First-principles data

compound & space group & system & functional & remark & result \\
\hline
BaWO4 & P21/c & electrons in the conduction band & HSE06+SOC & The electrons are so heavy that they may hop rather than move in bands, which the calculation assumes & absolute Seebeck coefficient S(T = 900 K) at doping level N = 1e+18 cm⁻³ -754 μV K⁻¹; absolute Seebeck coefficient S(T = 900 K) at doping level N = 1e+19 cm⁻³ -556 μV K⁻¹; absolute Seebeck coefficient S(T = 900 K) at doping level N = 1e+20 cm⁻³ -357 μV K⁻¹; absolute Seebeck coefficient S(T = 900 K) at doping level N = 1e+21 cm⁻³ -157 μV K⁻¹ \\
As5Te7I & Cm & p-type conduction & r2SCAN+SOC & The undoped crystal's own electrons and holes change the coefficient by 10 μV/K or more up to 10¹⁹ per cm³ at 600 K and up to 10²⁰ at 900 K, and the second set's often at heavier doping and lower temperature too. Those values, of which some even have their sign reversed, hang on the gap, and on giving electrons and holes the same relaxation time. r2SCAN usually makes a gap too narrow. HSE06 gives these bands a gap of 0.57 eV & absolute Seebeck coefficient S(T = 900 K) at doping level N = 1e+18 cm⁻³ -155 μV K⁻¹; absolute Seebeck coefficient S(T = 900 K) at doping level N = 1e+19 cm⁻³ -97 μV K⁻¹; absolute Seebeck coefficient S(T = 900 K) at doping level N = 1e+20 cm⁻³ 208 μV K⁻¹; absolute Seebeck coefficient S(T = 900 K) at doping level N = 1e+21 cm⁻³ 101 μV K⁻¹ \\
Ca3TeSe2 & P-3m1 & p-type conduction & r2SCAN+SOC & - & absolute Seebeck coefficient S(T = 900 K) at doping level N = 1e+18 cm⁻³ 581 μV K⁻¹; absolute Seebeck coefficient S(T = 900 K) at doping level N = 1e+19 cm⁻³ 384 μV K⁻¹; absolute Seebeck coefficient S(T = 900 K) at doping level N = 1e+20 cm⁻³ 199 μV K⁻¹; absolute Seebeck coefficient S(T = 900 K) at doping level N = 1e+21 cm⁻³ 78 μV K⁻¹ \\
Cd2SnSiP4 & I-4 & electrons in the conduction band & r2SCAN+SOC & - & absolute Seebeck coefficient S(T = 900 K) at doping level N = 1e+18 cm⁻³ -584 μV K⁻¹; absolute Seebeck coefficient S(T = 900 K) at doping level N = 1e+19 cm⁻³ -392 μV K⁻¹; absolute Seebeck coefficient S(T = 900 K) at doping level N = 1e+20 cm⁻³ -231 μV K⁻¹; absolute Seebeck coefficient S(T = 900 K) at doping level N = 1e+21 cm⁻³ -116 μV K⁻¹ \\
SrZnO2 & Pna21 & electrons & HSE06+SOC & - & absolute Seebeck coefficient S(T = 900 K) at doping level N = 1e+18 cm⁻³ -507 μV K⁻¹; absolute Seebeck coefficient S(T = 900 K) at doping level N = 1e+19 cm⁻³ -312 μV K⁻¹; absolute Seebeck coefficient S(T = 900 K) at doping level N = 1e+20 cm⁻³ -135 μV K⁻¹ \\
Tl2PbZrS4 & C2/c & electrons in the conduction band & HSE06+SOC & - & absolute Seebeck coefficient S(T = 900 K) at doping level N = 1e+18 cm⁻³ -514 μV K⁻¹; absolute Seebeck coefficient S(T = 900 K) at doping level N = 1e+19 cm⁻³ -319 μV K⁻¹; absolute Seebeck coefficient S(T = 900 K) at doping level N = 1e+20 cm⁻³ -152 μV K⁻¹ \\
O3-NaScO2 & - & electrons in the conduction band & r2SCAN+SOC & - & absolute Seebeck coefficient S(T = 900 K) at doping level N = 1e+18 cm⁻³ -775 μV K⁻¹; absolute Seebeck coefficient S(T = 900 K) at doping level N = 1e+19 cm⁻³ -576 μV K⁻¹; absolute Seebeck coefficient S(T = 900 K) at doping level N = 1e+20 cm⁻³ -379 μV K⁻¹; absolute Seebeck coefficient S(T = 900 K) at doping level N = 1e+21 cm⁻³ -193 μV K⁻¹ \\
Cs(NH3)NH2 & Pnma & electrons in the conduction band & HSE06+SOC & - & absolute Seebeck coefficient S(T = 900 K) at doping level N = 1e+18 cm⁻³ -525 μV K⁻¹; absolute Seebeck coefficient S(T = 900 K) at doping level N = 1e+19 cm⁻³ -329 μV K⁻¹; absolute Seebeck coefficient S(T = 900 K) at doping level N = 1e+20 cm⁻³ -149 μV K⁻¹ \\
Ca2Hf3O8 & C2/m & p-type conduction & r2SCAN+SOC & - & absolute Seebeck coefficient S(T = 900 K) at doping level N = 1e+18 cm⁻³ 834 μV K⁻¹; absolute Seebeck coefficient S(T = 900 K) at doping level N = 1e+19 cm⁻³ 636 μV K⁻¹; absolute Seebeck coefficient S(T = 900 K) at doping level N = 1e+20 cm⁻³ 438 μV K⁻¹; absolute Seebeck coefficient S(T = 900 K) at doping level N = 1e+21 cm⁻³ 239 μV K⁻¹ \\
MgCd2Te3 & Cc & electrons & r2SCAN+SOC & - & absolute Seebeck coefficient S(T = 900 K) at doping level N = 1e+18 cm⁻³ -392 μV K⁻¹; absolute Seebeck coefficient S(T = 900 K) at doping level N = 1e+19 cm⁻³ -204 μV K⁻¹; absolute Seebeck coefficient S(T = 900 K) at doping level N = 1e+20 cm⁻³ -76 μV K⁻¹ \\
LiNbO2 & P63/mmc & holes & r2SCAN+SOC & - & absolute Seebeck coefficient S(T = 900 K) at doping level N = 1e+18 cm⁻³ 617 μV K⁻¹; absolute Seebeck coefficient S(T = 900 K) at doping level N = 1e+19 cm⁻³ 420 μV K⁻¹; absolute Seebeck coefficient S(T = 900 K) at doping level N = 1e+20 cm⁻³ 230 μV K⁻¹; absolute Seebeck coefficient S(T = 900 K) at doping level N = 1e+21 cm⁻³ 93 μV K⁻¹ \\
K4CdAs2 & R-3m & electrons & HSE06+SOC & - & absolute Seebeck coefficient S(T = 900 K) at doping level N = 1e+18 cm⁻³ -464 μV K⁻¹; absolute Seebeck coefficient S(T = 900 K) at doping level N = 1e+19 cm⁻³ -271 μV K⁻¹; absolute Seebeck coefficient S(T = 900 K) at doping level N = 1e+20 cm⁻³ -108 μV K⁻¹ \\
β-Ca3N2 & - & electrons in the conduction band & r2SCAN+SOC & - & absolute Seebeck coefficient S(T = 900 K) at doping level N = 1e+18 cm⁻³ -486 μV K⁻¹; absolute Seebeck coefficient S(T = 900 K) at doping level N = 1e+19 cm⁻³ -294 μV K⁻¹; absolute Seebeck coefficient S(T = 900 K) at doping level N = 1e+20 cm⁻³ -124 μV K⁻¹ \\
Na2UF8 & I4/mmm & electrons in the conduction band & HSE06+SOC & The electrons are so heavy that they may hop rather than move in bands, which the calculation assumes & absolute Seebeck coefficient S(T = 900 K) at doping level N = 1e+18 cm⁻³ -879 μV K⁻¹; absolute Seebeck coefficient S(T = 900 K) at doping level N = 1e+19 cm⁻³ -680 μV K⁻¹; absolute Seebeck coefficient S(T = 900 K) at doping level N = 1e+20 cm⁻³ -482 μV K⁻¹; absolute Seebeck coefficient S(T = 900 K) at doping level N = 1e+21 cm⁻³ -281 μV K⁻¹ \\
Ba2NCl & R-3m & p-type conduction & HSE06+SOC & - & absolute Seebeck coefficient S(T = 900 K) at doping level N = 1e+18 cm⁻³ 825 μV K⁻¹; absolute Seebeck coefficient S(T = 900 K) at doping level N = 1e+19 cm⁻³ 627 μV K⁻¹; absolute Seebeck coefficient S(T = 900 K) at doping level N = 1e+20 cm⁻³ 428 μV K⁻¹; absolute Seebeck coefficient S(T = 900 K) at doping level N = 1e+21 cm⁻³ 233 μV K⁻¹ \\
BaZnAsF & P4/nmm & electrons in the conduction band & r2SCAN+SOC & The undoped crystal's own electrons and holes change the coefficient by 10 μV/K or more up to 10¹⁸ per cm³ at 600 K and up to 10¹⁹ at 900 K, and the second set's often at heavier doping and lower temperature too. Those values hang on the gap, and on giving electrons and holes the same relaxation time. r2SCAN usually makes a gap too narrow. HSE06 gives these bands a gap of 0.91 eV & absolute Seebeck coefficient S(T = 900 K) at doping level N = 1e+18 cm⁻³ -188 μV K⁻¹; absolute Seebeck coefficient S(T = 900 K) at doping level N = 1e+19 cm⁻³ -273 μV K⁻¹; absolute Seebeck coefficient S(T = 900 K) at doping level N = 1e+20 cm⁻³ -122 μV K⁻¹ \\
Sr2P2O7 & Pnma & holes & HSE06+SOC & - & absolute Seebeck coefficient S(T = 900 K) at doping level N = 1e+18 cm⁻³ 760 μV K⁻¹; absolute Seebeck coefficient S(T = 900 K) at doping level N = 1e+19 cm⁻³ 561 μV K⁻¹; absolute Seebeck coefficient S(T = 900 K) at doping level N = 1e+20 cm⁻³ 363 μV K⁻¹; absolute Seebeck coefficient S(T = 900 K) at doping level N = 1e+21 cm⁻³ 169 μV K⁻¹ \\
Li4Sr3Ge2N6 & C2/m & electrons in the conduction band & HSE06+SOC & - & absolute Seebeck coefficient S(T = 900 K) at doping level N = 1e+18 cm⁻³ -621 μV K⁻¹; absolute Seebeck coefficient S(T = 900 K) at doping level N = 1e+19 cm⁻³ -425 μV K⁻¹; absolute Seebeck coefficient S(T = 900 K) at doping level N = 1e+20 cm⁻³ -248 μV K⁻¹; absolute Seebeck coefficient S(T = 900 K) at doping level N = 1e+21 cm⁻³ -99 μV K⁻¹ \\
AsSe2 & C2/m & electrons in the conduction band & r2SCAN+SOC & The undoped crystal's own electrons and holes change the coefficient by 10 μV/K or more up to 10¹⁹ per cm³ at 900 K, and the second set's often at heavier doping and lower temperature too. Those values hang on the gap, and on giving electrons and holes the same relaxation time. r2SCAN usually makes a gap too narrow. HSE06 gives these bands a gap of 1.08 eV & absolute Seebeck coefficient S(T = 900 K) at doping level N = 1e+18 cm⁻³ -212 μV K⁻¹; absolute Seebeck coefficient S(T = 900 K) at doping level N = 1e+19 cm⁻³ -369 μV K⁻¹; absolute Seebeck coefficient S(T = 900 K) at doping level N = 1e+20 cm⁻³ -207 μV K⁻¹; absolute Seebeck coefficient S(T = 900 K) at doping level N = 1e+21 cm⁻³ -95 μV K⁻¹ \\
Cd(N2H5)2(SO4)2 & P-1 & holes & r2SCAN+SOC & - & absolute Seebeck coefficient S(T = 900 K) at doping level N = 1e+18 cm⁻³ 797 μV K⁻¹; absolute Seebeck coefficient S(T = 900 K) at doping level N = 1e+19 cm⁻³ 599 μV K⁻¹; absolute Seebeck coefficient S(T = 900 K) at doping level N = 1e+20 cm⁻³ 400 μV K⁻¹; absolute Seebeck coefficient S(T = 900 K) at doping level N = 1e+21 cm⁻³ 204 μV K⁻¹ \\
As8Te9 & R-3m & electrons & HSE06+SOC & - & absolute Seebeck coefficient S(T = 900 K) at doping level N = 1e+18 cm⁻³ -42 μV K⁻¹; absolute Seebeck coefficient S(T = 900 K) at doping level N = 1e+19 cm⁻³ -50 μV K⁻¹; absolute Seebeck coefficient S(T = 900 K) at doping level N = 1e+20 cm⁻³ -103 μV K⁻¹ \\
stannite Cu2HgSiTe4 & - & p-type conduction & r2SCAN+SOC & The undoped crystal's own electrons and holes change the coefficient by 10 μV/K or more up to 10¹⁸ per cm³ at 300 K, up to 10¹⁹ at 600 K and up to 10²⁰ at 900 K, and the second set's often at heavier doping and lower temperature too. Those values, of which some even have their sign reversed, hang on the gap, and on giving electrons and holes the same relaxation time. r2SCAN usually makes a gap too narrow. HSE06 gives these bands a gap of 0.65 eV & absolute Seebeck coefficient S(T = 900 K) at doping level N = 1e+18 cm⁻³ -84 μV K⁻¹; absolute Seebeck coefficient S(T = 900 K) at doping level N = 1e+19 cm⁻³ -20 μV K⁻¹; absolute Seebeck coefficient S(T = 900 K) at doping level N = 1e+20 cm⁻³ 192 μV K⁻¹; absolute Seebeck coefficient S(T = 900 K) at doping level N = 1e+21 cm⁻³ 101 μV K⁻¹ \\
Bi2GeS4 & R-3m & electrons & r2SCAN+SOC & The undoped crystal's own electrons and holes change the coefficient by 10 μV/K or more up to 10¹⁸ per cm³ at 600 K and up to 10¹⁹ at 900 K, and the second set's often at heavier doping and lower temperature too. Those values hang on the gap, and on giving electrons and holes the same relaxation time. r2SCAN usually makes a gap too narrow. HSE06 gives these bands a gap of 0.73 eV & absolute Seebeck coefficient S(T = 900 K) at doping level N = 1e+19 cm⁻³ -182 μV K⁻¹; absolute Seebeck coefficient S(T = 900 K) at doping level N = 1e+20 cm⁻³ -160 μV K⁻¹ \\
Ba4Ta2O9 & P63/m & electrons & r2SCAN+SOC & - & absolute Seebeck coefficient S(T = 900 K) at doping level N = 1e+18 cm⁻³ -738 μV K⁻¹; absolute Seebeck coefficient S(T = 900 K) at doping level N = 1e+19 cm⁻³ -539 μV K⁻¹; absolute Seebeck coefficient S(T = 900 K) at doping level N = 1e+20 cm⁻³ -342 μV K⁻¹; absolute Seebeck coefficient S(T = 900 K) at doping level N = 1e+21 cm⁻³ -150 μV K⁻¹ \\